When cubic AlPtRhMg [F-43m, #216] is calculated with r2SCAN, the unit-cell volume (Z = 4) is 226.8 Å³.
When Fe4GaAl5 [P4/mmm] is calculated with PBEsol, the unit-cell volume is 122.4 Å³ and the number of formula units Z is 1.
When cubic RhPSe [P213, #198] is calculated with r2SCAN+rVV10, the unit-cell volume is 196.1 Å³ and the number of formula units Z is 4.
When trigonal Ga2AlF9 [P-3m1, #164] is calculated with SevenNet-0 (machine-learned potential), the unit-cell volume is 159.7 Å³, the number of formula units Z is 1 and the volume per atom is 13.31 Å³.
We ran PBE on hexagonal ZnIrTa [P63/mmc, #194] and found that its unit-cell volume (6 atoms) is 91.74 Å³ and its volume per atom is 15.29 Å³.
We ran r2SCAN on orthorhombic AlCuNi [Cmcm, #63] and found that its unit-cell volume (Z = 4) is 139.8 Å³.
We ran r2SCAN+rVV10 on tetragonal Nb2Se [P4/nmm, #129] and found that its unit-cell volume (Z = 2) is 114.0 Å³.
When trigonal Cr2HfSiC4 [P3m1, #156] is calculated with SevenNet-l3i5 (machine-learned potential), the unit-cell volume is 90.17 Å³, the number of atoms in the cell is 8 and the volume per atom is 11.27 Å³.
We ran r2SCAN+rVV10 on rhombohedral InCdAsTe [R3m, #160] and found that its unit-cell volume (hexagonal axes) is 374.2 Å³ and its number of atoms in the cell is 12.
We ran PBEsol on monoclinic AlB2N2Sb [Cm, #8] and found that its unit-cell volume is 177.4 Å³ and its number of atoms in the cell is 12.
When tetragonal Hf3Te2 [I4/mmm, #139] is calculated with vdW-DF-cx, the unit-cell volume (10 atoms) is 239.0 Å³ and the volume per atom is 23.90 Å³.
We ran PBEsol on orthorhombic GaAlAs2 [Pmc21, #26] and found that its unit-cell volume is 183.9 Å³ and its number of formula units Z is 2.
We ran r2SCAN+U+rVV10 on trigonal RhNiKBr6 [P312, #149] and found that its unit-cell volume is 263.6 Å³ and its number of formula units Z is 1.
When RbBaFe3O6 [C2221] is calculated with r2SCAN, the unit-cell volume is 813.1 Å³ and the number of formula units Z is 4.
When monoclinic SrC2N2O2 [C2/c, #15] is calculated with PBEsol, the unit-cell volume is 400.6 Å³ and the number of atoms in the cell is 28.
We ran PET-MAD-S 1.6 (machine-learned potential) on monoclinic CsSbSe2 [P2/c, #13] and found that its unit-cell volume (16 atoms) is 639.5 Å³.
We ran PET-OMAD-S (machine-learned potential) on tetragonal Li3PTe4 [I-42m, #121] (remark: doubtful: it relaxed to a cell whose proportions differ from the given one's by over 8%) and found that its unit-cell volume is 456.6 Å³ and its number of formula units Z is 2.
We ran PBEsol on monoclinic Sn2Ag3CuY4 [Cm, #8] and found that its unit-cell volume is 445.6 Å³ and its number of formula units Z is 2.
When tetragonal NbRhO4 [I41md, #109] is calculated with r2SCAN+rVV10, the unit-cell volume (Z = 4) is 267.1 Å³.
We ran r2SCAN on triclinic AlGd3O6 [P-1, #2] and found that its unit-cell volume (Z = 1) is 134.2 Å³.
We ran r2SCAN on monoclinic Zn3Ge3N4 [P2, #3] and found that its unit-cell volume is 653.5 Å³ and its number of formula units Z is 5.
When tetragonal PtRh2YB [P4/mmm, #123] is calculated with PBEsol, the unit-cell volume is 73.20 Å³ and the number of atoms in the cell is 5.
We ran LDA on rhombohedral VRbCl6 [R-3, #148] and found that its unit-cell volume (hexagonal axes) is 544.3 Å³, its number of formula units Z is 3 and its volume per atom is 22.68 Å³.
When orthorhombic YOF [Pnma, #62] is calculated with PET-OMAD-S (machine-learned potential), the unit-cell volume is 161.1 Å³, the number of formula units Z is 4 and the volume per atom is 13.42 Å³.